DFT results

According to r2SCAN, V6O13 (Fmmm) (remark: the magnetic order is undecided) has a total magnetic moment of 0.00 μB/formula unit.
According to PBE+U, AlB2-type HoB2 (remark: other calculations of this phase find no net moment) has a net magnetic moment of 4.07 μB/formula unit.
According to r2SCANh, hexagonal Ca3SbBO3 (#194) has a net moment per formula unit of 0.00 μB.
At the r2SCAN level, monoclinic PbTi3O7 (#15) shows a total magnetic moment per formula unit of 0.00 μB.
According to r2SCAN, monoclinic Ca2Co3O8 (#12) (remark: the magnetic order is undecided) has a net magnetic moment of 3.00 μB per formula unit.
At the r2SCAN level, orthorhombic TiSi (#63) shows a net moment of 0.00 μB/formula unit.
According to HSE06, rhombohedral Ba3Sr4O7 (#166) has a total magnetic moment of 0.00 μB/formula unit.
According to r2SCAN, hexagonal MgIr3B2 (#191) has a total spin moment of 0.00 μB/formula unit.
According to r2SCAN, ScHf11N12S6 (P31m) has a magnetic moment of 0.00 μB/formula unit.
At the r2SCAN+rVV10 level, monoclinic IrTeF7 (#12) shows a total spin moment per formula unit of 0.00 μB.
According to r2SCAN, rhombohedral PdZr8As3Te9 (#166) has a magnetic moment of 0.00 μB per formula unit.
According to r2SCAN, rhombohedral CoNi2CuAl4 (#166) has a magnetic moment per formula unit of 0.00 μB.